Calculated properties

rVV10 gives AlGa3O4F4 in P3m1, no. 156 a directionally averaged hole effective mass (harmonic mean) of 2.434 mₑ, a Hill shear modulus of 52.03 GPa, a modulus of elasticity (Hill average) of 139.3 GPa, an elastic constant C11 of 241.4 GPa and an elastic constant C12 of 152.3 GPa.

TM gives CaAg2S2 in P-3m1, no. 164 a directionally averaged hole effective mass (harmonic mean) of 0.424 mₑ.

DFT-r2SCAN predicts that Ag2AsGaO4 in P-3m1, no. 164 (remark: doubtful) has a directionally averaged hole effective mass (harmonic mean) of 2.730 mₑ.

AM05 predicts that Mg3Zn3Se4Te2 in P3m1 has a directionally averaged hole effective mass (harmonic mean) of 0.309 mₑ.